Ti3TaGa2N2 (titanium tantalum gallium nitride) (space group P3m1, no. 156) was studied in r2SCAN, where its volume of the conventional unit cell (Z = 1) equals 104.8 Å³ and its volume per atom equals 13.10 Å³.
rock-salt InP was studied in sX-LDA, where its cell volume V (Z = 4) equals 162.0 Å³.
Cs2Ga2GeSb4 (space group Ibam, no. 72) was studied in r2SCAN, where its conventional cell volume (Z = 4) equals 1306 Å³.
Within rev-vdW-DF2, Ni5AlSe2 (nickel aluminum selenide) (space group I4/mmm, no. 139) is found to have a volume of the conventional unit cell of 232.3 Å³ and a number of formula units Z of 2.
Within LDA+SOC, 4H-Cu (space group P63/mmc, no. 194) is found to have a unit-cell volume of 43.59 Å³, a number of atoms in the cell of 4 and a volume per atom of 10.90 Å³.
Within non-SCC DFTB (tight binding), 4H-SiC is found to have a unit-cell volume (Z = 4) of 84.37 Å³.
rock-salt CsH (space group Fm-3m) was studied in PBEsol, where its conventional cell volume (Z = 4) equals 245.5 Å³.
Within r²SCAN+SOC, In2B2AsP3 (space group Pm, no. 6) is found to have a conventional cell volume of 147.1 Å³, a number of atoms in the cell of 8 and a volume per atom of 18.38 Å³.
RaPtCl6 (radium platinum chloride) (space group R-3m, no. 166) was studied in PET-MAD-S 1.6 (machine-learned potential), where its cell volume V (hexagonal axes) equals 656.3 Å³ and its number of formula units Z equals 3.
C19H16FeOS (space group P1, no. 1) was studied in r²SCAN+rVV10, where its unit-cell volume (76 atoms) equals 713.6 Å³.
Within PET-OMat-S (machine-learned potential), intermetallic TaNbMoRh (space group P4mm, no. 99) is found to have a volume of the unit cell (4 atoms) of 66.36 Å³.
intermetallic BaSr3Pb4 (space group Cm, no. 8) was studied in PET-OMat-S (machine-learned potential), where its unit cell volume equals 623.4 Å³ and its number of formula units Z equals 2.
Within r2SCAN, Fe5Ge (iron germanide) (space group C2/m, no. 12) (remark: doubtful) is found to have a cell volume (Z = 2) of 143.7 Å³.
SrAl4O7 (strontium aluminum oxide) (space group C2/c, no. 15) was studied in r²SCAN0, where its unit-cell volume equals 618.7 Å³ and its number of formula units Z equals 4.
C3H3IN2O3 (space group P21/m, no. 11) was studied in LDA, where its unit cell volume (Z = 2) equals 277.3 Å³ and its volume per atom equals 11.56 Å³.
Within r2SCAN, NdCo2B2 (neodymium cobalt boride) (space group I4/mmm, no. 139) is found to have a conventional cell volume of 126.3 Å³ and a number of atoms in the cell of 10.
Within r²SCAN+D3(BJ), intermetallic CaAl2 (space group I41/amd, no. 141) is found to have a unit cell volume of 250.1 Å³ and a number of formula units Z of 4.
Within r²SCAN+D3(BJ), MgGeN2 (space group R3m) is found to have a cell volume V (hexagonal axes) of 141.5 Å³ and a number of atoms in the cell of 12.
Within r2SCAN, P4O8 (space group C2/c, no. 15) is found to have a unit cell volume (Z = 4) of 692.2 Å³.
Within MACE-MPA-0 (machine-learned potential), Co4MnW3P4 (cobalt manganese tungsten phosphide) (space group Pm, no. 6) is found to have a unit cell volume (12 atoms) of 141.1 Å³ and a volume per atom of 11.76 Å³.
Within PBEsol, Hf3ZrC (hafnium zirconium carbide) (space group Pm-3m, no. 221) is found to have a volume of the unit cell of 92.70 Å³ and a number of atoms in the cell of 5.
Within r2SCAN, NdZnSbO (space group P4/nmm, no. 129) is found to have a volume of the unit cell of 166.3 Å³ and a number of formula units Z of 2.
Within PBEsol, RaSr2Hg6As6 (radium strontium mercury arsenide) (space group P-31m, no. 162) is found to have a unit-cell volume of 396.9 Å³ and a number of atoms in the cell of 15.
Within PBEsol, intermetallic SrAu2GaSn (space group Imm2, no. 44) is found to have a cell volume V of 224.6 Å³ and a number of formula units Z of 2.